PBE gives TmCoAl in Amm2 a unit cell volume of 407.8 Å³ and a number of atoms in the cell of 24.

r2SCAN-L predicts that Ag2InGaTeSe3 in P1, no. 1 has a cell volume V of 225.5 Å³, a number of formula units Z of 1 and a volume per atom of 28.18 Å³.

PBEsol gives PbGe2Te3 in Cm, no. 8 a conventional cell volume of 345.2 Å³ and a number of formula units Z of 2.

r2SCAN predicts that Ta5W intermetallic in Cmmm, no. 65 has a unit cell volume (Z = 2) of 211.7 Å³.

EAM (force field) predicts that Mg3Ag intermetallic in Immm, no. 71 (remark: doubtful: it relaxed to a cell whose proportions differ from the given one's by over 8%) has a volume of the conventional unit cell (Z = 2) of 169.4 Å³.

r2SCAN+rVV10 gives Ga3AsSe3 in Cm, no. 8 a volume of the unit cell of 337.3 Å³ and a number of formula units Z of 2.

PBEsol gives NaIn intermetallic in Pmmn, no. 59 a volume of the unit cell of 105.1 Å³, a number of formula units Z of 2 and a volume per atom of 26.28 Å³.

r2SCAN predicts that HfSi2O6 in C222, no. 21 has a unit cell volume of 302.5 Å³ and a number of formula units Z of 2.

PBEsol gives scandium vanadium antimonide (ScVSb) in I4/mmm, no. 139 a unit cell volume of 226.6 Å³ and a number of formula units Z of 4.

r2SCAN gives Au4GeSb3 in Pm-3m a volume of the unit cell of 178.9 Å³, a number of formula units Z of 1 and a volume per atom of 22.36 Å³.

r2SCAN predicts that Ag4Bi intermetallic in C2/m, no. 12 has a conventional cell volume (Z = 2) of 198.8 Å³ and a volume per atom of 19.88 Å³.

r2SCAN predicts that MgNi3Al9 intermetallic in C2/m, no. 12 has a volume of the unit cell of 377.3 Å³ and a number of atoms in the cell of 26.

r2SCAN+rVV10 predicts that C7H8N2O4 in P-1, no. 2 has a cell volume V of 391.9 Å³ and a number of atoms in the cell of 42.

r2SCAN gives SrNi2Ir in Pmmn a unit-cell volume (8 atoms) of 155.9 Å³.

r2SCAN+U predicts that copper nickel oxide (CuNi4O5) in C2/m, no. 12 has a conventional cell volume of 184.2 Å³, a number of formula units Z of 2 and a volume per atom of 9.210 Å³.

r2SCAN, at 300 K with vibrations gives scheelite zirconium germanate a cell volume (24 atoms) of 253.7 Å³.

r2SCAN predicts that Nb2MoAl intermetallic in Ama2, no. 40 has a unit cell volume of 265.6 Å³ and a number of atoms in the cell of 16.

r2SCAN gives Ga4NP2As in P-4m2 a unit-cell volume of 146.0 Å³, a number of formula units Z of 1 and a volume per atom of 18.24 Å³.

PBEsol predicts that AuCu2Sn4 in C2/m has a volume of the unit cell (Z = 2) of 287.7 Å³.

HISS predicts that pyrite-type platinum(IV) oxide has a volume of the unit cell of 114.7 Å³, a number of formula units Z of 4 and a volume per atom of 9.557 Å³.

r2SCAN gives Cu2Zn7 intermetallic in P-31m, no. 162 a unit cell volume of 119.4 Å³, a number of atoms in the cell of 9 and a volume per atom of 13.27 Å³.

r2SCANh gives lithium scandium zirconium nitride (Li6ScZr2N5) in Cm, no. 8 a conventional cell volume (28 atoms) of 306.3 Å³ and a volume per atom of 10.94 Å³.

r2SCAN gives Cd2SnSe2Te in C2/m, no. 12 a volume of the unit cell (12 atoms) of 313.1 Å³ and a volume per atom of 26.09 Å³.

PBE gives WCrO6 in Fm-3m (remark: doubtful) a cell volume V (32 atoms) of 413.9 Å³ and a volume per atom of 12.94 Å³.

r2SCAN predicts that Ga3Al5N7Sb in P3m1, no. 156 has a conventional cell volume of 204.6 Å³ and a number of atoms in the cell of 16.

SevenNet-l3i5 (machine-learned potential) gives calcium ruthenium copper oxide (Ca2RuCuO6) in R3, no. 146 a volume of the unit cell (hexagonal axes) of 362.4 Å³ and a number of atoms in the cell of 30.

r2SCAN gives rhenium manganese nickel silicide (Re2MnNiSi2) in Ama2, no. 40 a cell volume V (Z = 4) of 284.4 Å³ and a volume per atom of 11.85 Å³.

r2SCAN+rVV10 predicts that MoN2H2 in P63/mmc has a volume of the conventional unit cell of 79.60 Å³ and a number of formula units Z of 2.

r2SCAN gives indium(III) phosphide a unit cell volume of 206.1 Å³, a number of atoms in the cell of 8 and a volume per atom of 25.76 Å³.

r2SCAN+rVV10 gives Sc4TiVPt6 intermetallic in C2/m, no. 12 a unit cell volume (Z = 2) of 400.1 Å³.

PBE gives Al4In2As5P in Cm, no. 8 a unit-cell volume of 595.5 Å³ and a number of atoms in the cell of 24.

LDA gives chalcopyrite silver gallium diselenide in I-42d, no. 122 a unit cell volume of 375.4 Å³ and a number of atoms in the cell of 16.